[r2SCAN+U] orthorhombic erbium manganite (remark: 4f levels left out): energy above the convex hull = 21 meV/atom, ρ = 8.07 g/cm3, non-4f contribution to the total magnetic moment = 4 μB per formula unit; vs experimental value: ErMnO3 (hexagonal, P63cm): density 7.282 g/cm³ (X-ray diffraction)
[r2SCAN with HSE06 band edges] scheelite calcium tungsten oxide, Li-for-Ca substitution (Li_{Ca}): unpaired electron number in the q = +1 state = 0.00, unpaired electron number in the q = 0 state = 1, unpaired electron number in the q = -1 state = 0.00
[HSE06+D3(BJ)] WNbS₄ [P1], neutral H interstitial (Hᵢ), pure-element reservoirs, 36-atom supercell (remark: doubtful: it includes the strain energy of another functional's geometry): defect formation enthalpy ΔH_f = -0.3 eV
[r2SCAN+rVV10] Cs₂GeCl₄ [P2₁2₁2]: ΔE_f = -1.8 eV per atom
[r2SCAN shifted to the HSE06 gap] TiCuAgSe₃ [P2₁/m]: refractive index extrapolated to infinite wavelength = 3.73, ε_∞ = 13.9, RI at 589 nm = 3.98, Δn(λ → ∞) = 0.788, birefringence (λ = 589 nm) = 0.922, E_onset (direct absorption, α = 1/μm) = 0.88 eV
[DFT (r2SCAN)] Nb2RuAl3 [P63/mmc], 99Ru Mössbauer spectrum: Ru isomer shift relative to Ru metal = -0.12 mm/s, eQV_zz(Ru) = 0.05 mm/s, EFG tensor eigenvalue V_zz for Ru = 0.64 ×10²¹ V/m², asymmetry parameter η of the Ru EFG tensor = 0.00
[DFT (r2SCAN)] Al₃Na₄Ge₃O₁₂Br sodalite, at T = 600 K: 50% thermal conductivity accumulation frequency at 100 nm grain size = 44 1/cm, 90% thermal conductivity accumulation frequency at 100 nm grain size = 151 1/cm
[DFT (r2SCAN)] AuPd₅As₂ [Immm]: ħω_p = 4.21 eV, Fermi-surface rms average of v_F = 5.26 ×10⁵ m/s, product of resistivity and mean free path = 15.2 ×10⁻¹⁶ Ω m², ω_p,min = 3.74 eV, plasma frequency along the direction where it is highest = 5.00 eV, resistivity × MFP along the best axis = 11.3 ×10⁻¹⁶ Ω m²
[DFT (PBEsol)] AlCd₂AgTe₄ [I4̄2m], biaxially strained by -1.5% in the (001) plane: softest optical mode frequency at q = 0 (negative if unstable) = 32.17 1/cm
[r2SCAN+rVV10] NbPd₃ (112)/monoclinic MoO₂ (101̄) junction: ideal work of separation = 2.41 J m⁻², minimum interfacial distance = 2.00 Å, contact potential difference V_CPD = 0.11 eV
[HSE06 with spin-orbit coupling] PdAg₂O₂ [Immm], geometry optimized with r2SCAN: computed bandgap energy = 1.1 eV
[DFT (r2SCAN)] Ga₃AgMg [P2₁/m]: imaginary part of the interband dielectric function at 3 eV = 14, imaginary part of the interband dielectric function at 5 eV = 2.8
[DFT (r2SCAN)] Ca3ZnGa [Cmcm]: free-carrier plasma energy without interband screening = 3.73 eV, lowest bare plasma energy over all polarisations = 3.58 eV, lowest bulk plasmon energy = 10.93 eV, −ε_1/ε_2 at 633 nm = 1.1, percentage of solar radiation absorbed by an opaque slab = 33 %, fraction of daylight transmitted by a 10-nm-thick film = 45 %
[r2SCAN with HSE06 band edges] LiNbO₂ (lithium niobite) [R3m], vacancy on the O sublattice (V_{O}), Wyckoff position 3a (0, 0, 0.59): (0/-1) CTL above the VBM = 1.65 eV, (0/-1) CTL below the CBM = 0.80 eV, (-1/-2) CTL above the VBM = 2.12 eV, (-1/-2) CTL below the CBM = 0.33 eV
[DFT (r2SCAN)] ScY₈ [I4/mmm] (remark: metallic, and in good metals electrons carry most of the heat): K/μ = 1.73, longitudinal wave velocity = 4.01 km/s, transverse elastic wave velocity v_t = 2.29 km/s, average sound velocity = 2.55 km/s, Debye temperature = 237 K, minimum lattice thermal conductivity κ_min = 0.47 W/m·K
[r2SCAN+rVV10] CeSb₃S₆ [P2₁/m]: computed bandgap energy = 0.1 eV
[DFT (r2SCAN)] Ba3Ti3O6(BO3)2 [P-62m], neutral Ti vacancy, Ti-rich: ΔM_tot = 0.0 Bohr magnetons
[hybrid DFT (HSE06)] PbS (lead sulphide) [Cmcm], S 2p3/2 core level: binding energy relative to the valence band maximum = 159.88 eV
[DFT (r2SCAN)] beta-cristobalite aluminum orthophosphate [F4̄3m]: softest optical mode frequency at q = 0 (negative if unstable) = -85.27 1/cm
[DFT (r2SCAN)] LaAuGe3 [I4mm]: DOS at the Fermi level = 0.41 per eV per atom
[DFT (r2SCAN)] BaB₆ (barium boride) [Pm3̄m]: net magnetic moment μ = 0.0 Bohr magnetons per atom
[DFT (r2SCAN)] Zn₂Pb₂Se₃Te [Cm]: volume per atom = 29 A^3/atom
[r2SCAN+rVV10] Ag₂Rb₂SeS [Amm2]: shortest Ag–S bond length = 2.38 Å, shortest Ag–Se bond length = 2.48 Å, shortest Rb–S bond length = 3.29 Å, shortest Rb–Se bond length = 3.35 Å
[DFT (r2SCAN)] Sc4NiPd2Zn [R-3m]: energy width ΔE of the hyperbolic window = 0.00 eV, absorptive part ε_2 of the interband dielectric function averaged from 800 to 2500 nm = 17